crystal	symmetry	functional	result
Na3LiMn2O6	C2/m	r2SCAN+U shifted to the HSE06 gap	n_∞ 2.13; ε_inf 4.55; refractive index at 589 nm 2.24; optical anisotropy Δn in the long-wavelength limit 0.185; Δn at 589 nm 0.231; Abbe no. 14
FeAt2	Ibam	r2SCAN+rVV10 shifted to the HSE06 gap	n_∞ 2.47; ε_inf 6.12; optical anisotropy Δn in the long-wavelength limit 0.370; Δn at 589 nm 0.221; absorption threshold for vertical transitions at α = 1 μm⁻¹ 1.87 eV; calculated energy difference ΔE (absorption onset minus band gap) 0.04 eV
C12H7Cl3	P-1	r2SCAN+rVV10 shifted to the HSE06 gap	n_∞ 1.87; ε_inf 3.51; refractive index at 589 nm 1.94; optical anisotropy Δn in the long-wavelength limit 0.444; Δn at 589 nm 0.517; Abbe no. 18
TlNiSO4	P21/m	r2SCAN+U shifted to the HSE06 gap	n_∞ 2.18; ε_inf 4.75; refractive index at 589 nm 2.83; optical anisotropy Δn in the long-wavelength limit 0.961; Δn at 589 nm 2.269; absorption threshold for vertical transitions at α = 1 μm⁻¹ 2.22 eV
MnMo2O8	P-1	r2SCAN+U+rVV10 shifted to the HSE06 gap	n_∞ 2.29; ε_inf 5.23; refractive index at 589 nm 2.39; optical anisotropy Δn in the long-wavelength limit 0.278; Δn at 589 nm 0.325; Abbe no. 16
KTlAgCl6	C2	r2SCAN+rVV10 shifted to the HSE06 gap	n_∞ 1.92; ε_inf 3.68; refractive index at 589 nm 2.01; optical anisotropy Δn in the long-wavelength limit 0.251; Δn at 589 nm 0.580; absorption threshold for vertical transitions at α = 1 μm⁻¹ 1.73 eV
Li2MnTiO4	I-4m2	r2SCAN+U shifted to the HSE06 gap	n_∞ 2.20; ε_inf 4.85; refractive index at 589 nm 2.50; optical anisotropy Δn in the long-wavelength limit 0.093; Δn at 589 nm 0.074; absorption threshold for vertical transitions at α = 1 μm⁻¹ 2.30 eV
C13H10Cl2O3S	P-1	r2SCAN+rVV10 shifted to the HSE06 gap	n_∞ 1.79; ε_inf 3.19; refractive index at 589 nm 1.83; optical anisotropy Δn in the long-wavelength limit 0.310; Δn at 589 nm 0.344; Abbe no. 24